Computed values

r2SCAN meta-GGA predicts that tetragonal Sr-Au-Sn compound Sr$_4$Au$_7$Sn$_9$ (No. 115) has an average net Bader charge per Sr atom of 1.46 e, an average net Bader charge per Au atom of -1.06 e and an average net Bader charge per Sn atom of 0.18 e. r2SCAN meta-GGA predicts that monoclinic Y$_2$WMnSi$_2$C (No. 8) has an average net Bader charge per Y atom of 1.71 e, an average net Bader charge per W atom of 0.24 e, an average net Bader charge per Mn atom of 0.31 e, an average net Bader charge per Si atom of -1.11 e and an average net Bader charge per C atom of -1.75 e. r2SCAN meta-GGA gives orthorhombic Ba$_2$LaCu$_3$O$_7$ an average net Bader charge per Ba atom of 1.56 e, an average net Bader charge per La atom of 2.12 e, an average net Bader charge per Cu atom of 1.11 e and an average net Bader charge per O atom of -1.22 e. r2SCAN meta-GGA gives orthorhombic Cu-Ag-Zn-Ga compound CuAg$_2$ZnGa (No. 44) an average net Bader charge per Cu atom of -0.06 e, an average net Bader charge per Ag atom of -0.15 e, an average net Bader charge per Zn atom of 0.21 e and an average net Bader charge per Ga atom of 0.15 e. r2SCAN meta-GGA gives Mg2CoIrAs2 (Ibam) an average net Bader charge per Mg atom of 1.62 e, an average net Bader charge per Co atom of -0.10 e, an average net Bader charge per Ir atom of -1.09 e and an average net Bader charge per As atom of -1.02 e. r2SCAN meta-GGA gives tetragonal Mg-Ag-In compound Mg$_5$AgIn (No. 123) an average net Bader charge per Mg atom of 1.12 e, an average net Bader charge per Ag atom of -2.86 e and an average net Bader charge per In atom of -2.76 e. r2SCAN+U predicts that Y2Co(SO4)2(TeO3)2 (P-1) has an average net Bader charge per Y atom of 2.36 e, an average net Bader charge per Co atom of 1.45 e, an average net Bader charge per Te atom of 2.41 e, an average net Bader charge per S atom of 4.11 e and an average net Bader charge per O atom of -1.37 e. r2SCAN meta-GGA predicts that Hf3ZrMn8 (R3m) has an average net Bader charge per Hf atom of 1.18 e, an average net Bader charge per Zr atom of 1.24 e and an average net Bader charge per Mn atom of -0.60 e.